Simulation summary

With DFT-HSE06, we obtain for F on Se's site in trigonal Se (space group P3121) a (+/0) donor level above the valence band of 0.37 eV, a (+/0) donor level below the conduction band of 1.20 eV, a (0/−) acceptor level above the valence band of 0.96 eV and a (0/−) acceptor level below the conduction band of 0.61 eV.
Calculations on Si on O's site in rutile TiO2 (space group P42/mnm) with DD-RSH-CAM yield a (4+/3+) transition level above the valence band of 3.28 eV.
With r2SCAN+rVV10 with HSE06 band edges, we obtain for a vacancy on the tin sublattice in La3CuSnSe7 (space group P6_3) (remark: further charges may be stable) a (0/2−) transition level above the valence band of 1.10 eV, a (0/2−) transition level below the conduction band of 1.08 eV, a (2−/4−) transition level above the valence band of 1.33 eV and a (2−/4−) transition level below the conduction band of 0.85 eV.
With r2SCAN with HSE06 band edges, we obtain for a fluorine atom occupying an oxygen lattice site in Na3SbO3 (space group I-43m) a (+/0) donor level above the valence band of 1.90 eV, a (+/0) donor level below the conduction band of 2.19 eV, a (0/−) acceptor level above the valence band of 2.82 eV and a (0/−) acceptor level below the conduction band of 1.26 eV.
Calculations on an aluminum atom occupying a magnesium lattice site in Mg4ZnSe5 (space group R3m) (Wyckoff position 3a (0, 0, 0.4)) with DD-RSH-CAM yield a (+/0) donor level above the valence band of 3.95 eV and a (+/0) donor level below the conduction band of 0.05 eV.
Calculations on antisite tellurium on the gallium sublattice in defect chalcopyrite ZnGa2Te4 (crystallographic site 2c, frac. coords. [0, 0.5, 0.25]) with r2SCAN+rVV10 with HSE06 band edges yield a (2−/3−) triple acceptor level above the valence band of 1.74 eV and a (2−/3−) triple acceptor level below the conduction band of 0.06 eV.
With DFT-HSE06, we obtain for a fluorine atom occupying a sulfur lattice site in LaCuTeS (space group P2_1/c) a (+/0) donor level above the valence band of 1.05 eV and a (+/0) donor level below the conduction band of 0.01 eV.
With r2SCAN with HSE06 band edges, we obtain for a nitrogen atom occupying an oxygen lattice site in Y2MoO3(SeO3)3 (space group P-1) (2i site at (0.08, 0.6, 0.38)) a (+/0) donor level above the valence band of 1.43 eV, a (+/0) donor level below the conduction band of 2.75 eV, a (0/−) acceptor level above the valence band of 1.95 eV and a (0/−) acceptor level below the conduction band of 2.23 eV.
Calculations on C on O's site next to F on O's site in bixbyite In2O3 (space group Ia-3) with PBE0 yield a (3+/+) transition level above the valence band of 2.79 eV and a (+/−) transition level above the valence band of 2.91 eV.
Calculations on a vacancy on the arsenic sublattice in YZnAsO (space group P4/nmm) with DFT-HSE06 (remark: further charges may be stable) yield a (+/−) transition level above the valence band of 1.20 eV, a (+/−) transition level below the conduction band of 0.60 eV, a (−/2−) double acceptor level above the valence band of 1.39 eV, a (−/2−) double acceptor level below the conduction band of 0.40 eV, a (2−/3−) triple acceptor level above the valence band of 1.47 eV and a (2−/3−) triple acceptor level below the conduction band of 0.32 eV.
Calculations on a vacancy of Mo next to a vacancy of S in 2H-MoS2 (space group P63/mmc) with DFT-r2SCAN (remark: a lower state of v_Mo–v_S(-1) may be missing) yield a (0/−) acceptor level above the valence band of 0.15 eV and a (−/2−) double acceptor level above the valence band of 0.56 eV.
With r2SCAN with HSE06 band edges, we obtain for a vacancy on the lutetium sublattice in LuNbO4 (space group P2/c) (remark: further charges may be stable) a (2+/+) double donor level above the valence band of 0.87 eV, a (2+/+) double donor level below the conduction band of 4.10 eV, a (+/0) donor level above the valence band of 1.13 eV, a (+/0) donor level below the conduction band of 3.85 eV, a (0/3−) transition level above the valence band of 1.39 eV and a (0/3−) transition level below the conduction band of 3.58 eV.
Calculations on a vacancy on the oxygen sublattice in ferroelectric LiTaO3 (space group R3c) with DFT-HSE06 (remark: further charges may be stable) yield a (2+/+) double donor level above the valence band of 4.34 eV, a (2+/+) double donor level below the conduction band of 1.06 eV, a (+/0) donor level above the valence band of 4.59 eV and a (+/0) donor level below the conduction band of 0.82 eV.
Calculations on an iridium atom occupying an aluminum site in a-Al–O (40 at.% Al and 60 at.% O) (site average) with DFT-r2SCAN (remark: the same calculation in HSE06 failed its lab check; a learned potential made the glass) yield a (2+/+) double donor level above the valence band of 0.11 eV, a (+/0) donor level above the valence band of 1.33 eV, a (0/−) acceptor level above the valence band of 2.77 eV, a (−/2−) double acceptor level above the valence band of 3.33 eV and a (0/2−) transition level above the valence band of 3.05 eV.
With DFT-r2SCAN, we obtain for a fluorine atom occupying an oxygen lattice site in zircon-type ZrSiO4 (remark: the host may rearrange around F_O(-1)) a (+/−) transition level above the valence band of 4.61 eV.
Calculations on F on S's site in GaS (space group P-6m2) (site 2i at 2/3 1/3 0.15) with DFT-HSE06 yield a (+/0) donor level above the valence band of 1.28 eV, a (+/0) donor level below the conduction band of 1.12 eV, a (0/−) acceptor level above the valence band of 1.41 eV and a (0/−) acceptor level below the conduction band of 0.99 eV.
Calculations on a silicon atom occupying an aluminum lattice site in defect chalcopyrite CdAl2Te4 (space group I-4) (on the 2b lattice site at 0, 0, 0.5) with DD-RSH-CAM yield a (+/0) donor level above the valence band of 1.97 eV, a (+/0) donor level below the conduction band of 0.92 eV, a (0/−) acceptor level above the valence band of 2.12 eV and a (0/−) acceptor level below the conduction band of 0.77 eV.
Calculations on the antimony self-interstitial in monoclinic AgSbS2 (space group C2/c) with DFT-HSE06 (remark: further charges may be stable) yield a (+/−) transition level above the valence band of 0.99 eV and a (+/−) transition level below the conduction band of 1.13 eV.
With PBE0, we obtain for a pair made of a phosphorus atom occupying a silicon lattice site and a magnesium atom occupying a silicon lattice site in beta-Si3N4 (space group P6_3/m) a (+/0) donor level above the valence band of 0.47 eV, a (0/−) acceptor level above the valence band of 1.28 eV and a (−/3−) transition level above the valence band of 5.35 eV.
Calculations on a vacancy on the oxygen sublattice in Pb4Zr3TiO12 (space group P1) (Wyckoff position 1a (0.5, 0.91, 0.01)) with DD-RSH-CAM (remark: further charges may be stable) yield a (2+/0) transition level above the valence band of 3.21 eV and a (2+/0) transition level below the conduction band of 1.24 eV.
Calculations on a manganese atom occupying a molybdenum lattice site in α-Bi2Mo3O12 (atomic position 4e: 0.26, 0.13, 0.8) with DFT-HSE06 yield a (+/0) donor level above the valence band of 0.72 eV, a (+/0) donor level below the conduction band of 2.96 eV, a (0/−) acceptor level above the valence band of 1.17 eV, a (0/−) acceptor level below the conduction band of 2.51 eV, a (−/2−) double acceptor level above the valence band of 2.00 eV and a (−/2−) double acceptor level below the conduction band of 1.68 eV.
With DFT-HSE06, we obtain for antisite magnesium on the strontium sublattice in SrMg2S3 (space group P-3m1) a (2+/0) transition level above the valence band of 0.34 eV and a (2+/0) transition level below the conduction band of 3.20 eV.
Calculations on a pair made of antisite phosphorus on the indium sublattice and a magnesium atom occupying an indium lattice site in InP with DFT-HSE06 yield a (+/0) donor level above the valence band of 1.22 eV, a (+/0) donor level below the conduction band of 0.13 eV, a (0/−) acceptor level above the valence band of 1.30 eV and a (0/−) acceptor level below the conduction band of 0.05 eV.
With r2SCAN with HSE06 band edges, we obtain for Ca vacancy in SrCaO2 (space group I41/amd) a (−/2−) double acceptor level above the valence band of 1.31 eV and a (−/2−) double acceptor level below the conduction band of 3.70 eV.